Compound; Symmetry; System; Functional; Result
Cu3AsS3Se; I-42m; random alloy; HSE06; E_g to the CB edge at the BZ-boundary k-point (0.5, 0.5, 0.5) 0.76 eV
GeSe0.375S0.625; Pnma; disordered solid solution; HSE06; "conduction band edge near k = (0, 0.36, 0) relative to the VBM 1.58 eV; conduction band edge near k = (0, 0.48, 0.09) relative to the VBM 1.63 eV; conduction band edge near k = (0, 0.38, 0.22) relative to the VBM 1.66 eV"
Ba2.3Sr0.7V2O8; R-3m; disordered solid solution; HSE06; "conduction band edge near k = (0.38, 0, 1.13) relative to the VBM 5.44 eV; E_g to the CB edge at Γ 5.63 eV"